DFT results

rVV10 run on ZrTi2Se6 in P-3m1 finished: enthalpy of formation = -1.1 eV/atom